First-principles data

## La₂WO₆ (space group Pbca)
r2SCAN meta-GGA results
density-of-states mass of conduction electrons: 3.9 m₀
conduction-band effective DOS at room temperature: 1.9e+20 cm^-3
gap to the next-higher conduction band: 0.00 eV
effective mass of a hole (m*_h): 5.0 m₀
hole DOS mass m_dh: 6.9 m₀
effective density of states in the valence band at room temperature: 4.5e+20 cm^-3

## Cu (space group R-3m), (10-11) surface, ending in Cu over Cu and Cu
r2SCAN meta-GGA results
average surface stress (f_xx + f_yy)/2 (positive in tension): 1.3 N/m

## Cs2KRbAu4Se4 (space group Imm2), -2% uniaxial strain along [100]
MACE-MPA-0 (machine-learned potential) results
remark: doubtful: it relaxed to a cell whose proportions differ from the given one's by over 8%
atomic volume: 37 Å^3/atom

## SrSO₄ (space group P6₄22), 600 K
r2SCAN meta-GGA results
force from third-order IFCs as % of that from second-order IFCs at classical thermal displacements: 18